## Sr2PdPt3Zn4 in P-4m2
r²SCAN results
bulk modulus: 96 GPa